DFT results

r²SCAN+rVV10 gives C3H12B5NO10 (P-1, No. 2) an effective hole mass along a direction tilted 9° from the c axis of 6.7 m₀, an effective hole mass along a direction tilted 18° from the normal to the b–c plane of 13 m₀ and an effective mass of holes at an angle of 22° to [110] of 28 m₀.

r²SCAN+SOC gives Ag2In2GeSe6 (Cc, No. 9) (remark: The undoped crystal's own electrons and holes change the coefficient by 10 μV/K or more up to 10¹⁹ per cm³ at 900 K, and the second set's often at heavier doping and lower temperature too. Those values, of which some even have their sign reversed, hang on the gap, and on giving electrons and holes the same relaxation time. r2SCAN usually makes a gap too narrow. HSE06 gives these bands a gap of 1.34 eV) a Seebeck coefficient S of the undoped material at 600 K of -558 μV/K and a Seebeck coefficient S of the undoped material at 900 K of -399 μV/K.

r2SCAN meta-GGA predicts that SrCa4Pd5 (P4/mmm) (remark: metallic, and in good metals electrons carry most of the heat) has a K/μ of 2.55, a speed of longitudinal sound waves of 3.90 km s⁻¹, a shear-wave speed c_s of 1.98 km s⁻¹, a mean sound speed of 2.22 km s⁻¹, a Debye temperature T_D of 235 K and a theoretical minimum κ_L of 0.55 W/(m K).

r2SCAN meta-GGA gives MgZr2Co2 (P4/mbm, No. 127) a Zr-4d N(E_F) per eV per Zr atom of 1.16 and a Co-3d N(E_F) per eV per Co atom of 0.86.

DFT (PBEsol) gives Nb2Be17 (R-3m, No. 166) (wavelength: 633, thickness: 10) a smallest eigenvalue of the plasma frequency tensor of 4.22 eV, a second-largest principal plasma energy ħω_p as a fraction of the largest of 0.93, a reflectivity at 633 nm of 53 %, a plasmonic FOM (−Re ε/Im ε) at 633 nm of 0.00, a color coordinate L* of 76 and a CIELAB a* of 0.00.

r²SCAN+U gives Cs2RbCoF6 (Immm, No. 71) a mean net atomic charge of Cs from Bader analysis of 0.93 e, a mean net atomic charge of Rb from Bader analysis of 0.90 e, a mean net atomic charge of Co from Bader analysis of 1.99 e and a mean net atomic charge of F from Bader analysis of -0.79 e.

HSE06 hybrid DFT predicts that Nb2V4N3 (C2, No. 5) has a lowest zone-center optical phonon frequency (negative if imaginary) of 167.3 cm^-1.

N12 gives Hf2PbC (P63/mmc) a density of states within about 0.2 eV of the Fermi energy of 0.382 states/eV per atom.

r²SCAN+rVV10 predicts that Y2GeAs (Cmcm, No. 63) has a shear elastic modulus of 54 GPa and a Young's modulus of elasticity of 133 GPa.

r2SCAN meta-GGA predicts that Ba2Si (Pnma) has a first-order pressure coefficient of the electronic gap of -43.6 meV/GPa, a theoretical hydrostatic deformation potential of the gap (dE_g/dlnV) of 1.05 eV, a theoretical rate of change of the minimum vertical gap with the natural logarithm of volume of 1.05 eV and an incompressibility K of 24.0 GPa.

rev-vdW-DF2 predicts that ZnAs2Te (R3m, No. 160) has a volume of 25.5 Å^3/atom.

DFT (PBEsol) predicts that cadmium(II) sulfide (P42/mnm, No. 136) (uniaxially strained by -1.2% along [110]) has a lowest zone-center optical phonon frequency (negative if imaginary) of 16.40 cm^-1.

MACE-MPA-0 (machine-learned potential) gives WMn2 (Fd-3m, No. 227) a bulk elastic modulus of 202 GPa.

HSE06+SOC predicts that La2BiO5 (P21/c, No. 14) has a relaxation-time-normalized electrical conductivity of the undoped crystal at 300 K of 0.71 ×10¹⁸ per Ω m s, a relaxation-time-normalized electrical conductivity of the undoped crystal at 600 K of 4.5 ×10¹⁸ per Ω m s and a relaxation-time-normalized electrical conductivity of the undoped crystal at 900 K of 9.3 ×10¹⁸ per Ω m s.

r²SCAN+rVV10 gives Sr4CaTe5 (I4/mmm, No. 139) an rms displacement of Sr along c at 298 K of 0.108 Å, a root mean square atomic displacement (Sr, ⊥ c, 298 K) of 0.105 Å, an rms displacement of Ca along c at 298 K of 0.110 Å, a root mean square atomic displacement (Ca, ⊥ c, 298 K) of 0.126 Å, an rms displacement of Te along c at 298 K of 0.103 Å and a root mean square atomic displacement (Te, ⊥ c, 298 K) of 0.105 Å.

LDA (VWN) gives Cu4AgGa (Cmmm) (on the lattice of Au4AgGa) a theoretical band gap E_g of 0.00 eV.

BLYP predicts that CaInVF6 (P312, No. 149) (uniaxially strained by +1% along [0001]) has a magnetic moment per atom of 0.22 μB per atom.

r²SCAN+U gives La2MnFeO6 (P-1, No. 2) an elastic stiffness constant C24 of -1.0 GPa, an elastic stiffness constant C25 of -2.6 GPa, an elastic stiffness constant C26 of -15.8 GPa, an elastic stiffness constant C34 of -6.1 GPa, an elastic stiffness constant C35 of -2.1 GPa and an elastic stiffness constant C36 of -12.0 GPa.

DFT (PBEsol) predicts that wurtzite beryllium sulphide (P63mc, No. 186) ((11-20) in-plane biaxial strain of -0.75%) has a theoretical band gap E_g of 3.39 eV. In the lab, unstrained BeS (F-43m) shows a band gap of 5.5 eV.

HSE06 hybrid DFT predicts that C on Al's site next to Ca on Al's site in α-Al2O3 (R-3c) (remark: another spin is within 0.1 eV) has a spin magnetic moment in the +3 charge state of 3 μB.

DFT (PBEsol) gives VMoC (P31m) a volume of 11.4 Å^3/atom.

r²SCAN+rVV10 with HSE06 band edges predicts that Te(Sb) in Sb2S6O21 (P-1, No. 2) (2i site, fractional coordinates 0.24, 0.08, 0.74, growth regime where this defect forms most readily) has a ΔE_f(q = +1) with the Fermi energy at the VBM of -1.90 eV, a ΔE_f(q = 0) with the Fermi energy at the VBM of 1.24 eV and a ΔE_f(q = -1) with the Fermi energy at the VBM of 4.47 eV.

r²SCAN+U predicts that a statistically disordered mixed crystal of Ta2V0.25Mg0.75O6 (P42/mnm, No. 136) has a site-averaged size of the atomic-sphere spin moment on vanadium of 2.12 μB.

HSE06 hybrid DFT predicts that In5Ta5O4(CN2)F20 (Cm, No. 8) (remark: without LO-TO splitting) has a highest Γ-point phonon frequency of 2230 cm^-1.